| Compound | Symmetry | Case | Theory | Remark | Result | experiment |
|---|---|---|---|---|---|---|
| TiCr₂Po₄ | C2/m | - | r2SCAN meta-GGA | with spin-orbit coupling | E_compound − E_competing phases 40 meV/atom | - |
| MgPb3S3Se | P1 | - | HSE06 hybrid DFT | - | calculated maximum gap around the Fermi energy 1.295 eV; calculated gap between the highest occupied and lowest unoccupied levels 1.295 eV | - |
| HfCuGa | P-6m2 | - | r2SCAN meta-GGA | - | PDOS(EF) of hafnium 5d orbitals per eV per atom of Hf 0.39; PDOS(EF) of copper 3d orbitals per eV per atom of Cu 0.075; PDOS(EF) of gallium 4s orbitals per eV per atom of Ga 0.004; PDOS(EF) of gallium 4p orbitals per eV per atom of Ga 0.10 | - |
| BaSrAu | Pbca | - | r2SCAN meta-GGA | - | formation energy from the elements -0.57 eV atom⁻¹ | - |
| magnesium indium telluride | R-3m | T/K = 300 | r2SCAN+rVV10 | - | a-axis lattice thermal conductivity of a single 100 nm grain 3.2 W m⁻¹ K⁻¹; b-axis lattice thermal conductivity of a single 100 nm grain 3.2 W m⁻¹ K⁻¹; c-axis lattice thermal conductivity of a single 100 nm grain 0.52 W m⁻¹ K⁻¹ | - |
| Au(111)/ZnAs(010) interface, fit 2 | - | - | r2SCAN+rVV10 | - | shortest nearest-neighbour distance across the interface 2.52 Å; potential step due to the interface dipole 0.627 eV | - |
| indium arsenide | P4₂/mnm | - | r2SCAN+rVV10 | - | E_above_hull 78 meV/atom; E_coh 3.14 eV atom⁻¹; crystal density 5.31 g/cm³ | InAs (F-43m): cohesive energy = 130 kcal/mol, density = 5.655 g/cm³ (single crystal, 293 K) |
| BaMn₂Sb₂ | I4/mmm | - | revPBE | - | formation energy from the elements -0.46 eV atom⁻¹ | - |
| GdPdTl | P-62m | - | r2SCAN meta-GGA | - | EFG Vzz (Gd) 3.02 ×10²¹ V/m²; EFG asymmetry parameter η at the Gd site 0.72; size of the Gd NMR quadrupolar coupling CQ 92.8 MHz; highest pure quadrupole resonance frequency of gadolinium 50.2 MHz; EFG Vzz (Tl) -11.9 ×10²¹ V/m²; EFG asymmetry parameter η at the Tl site 0.20 | - |
| BiAuO₂ | C2/m | - | HSE06 hybrid DFT | - | calculated Eg^dir 2.61 eV; calculated Eg (with SOC) 1.59 eV; calculated smallest direct gap including spin–orbit coupling (SOC) 2.20 eV | - |
| Pr₂SbO₅F | P2₁/c | - | r2SCAN meta-GGA | - | V/N 13.2 A^3/atom | - |
| Sr₂MnHfSe₅ | Cmc2₁ | - | r2SCAN+rVV10 | - | high-frequency edge of the phonon DOS 281 1/cm; highest LO phonon frequency at Γ 281 1/cm; phonon band center 131 1/cm; equivalent Debye temperature for the first phonon frequency moment 251 K; widest gap in the phonon density of states 21 1/cm; vibrational zero-point energy 24.3 meV/atom | - |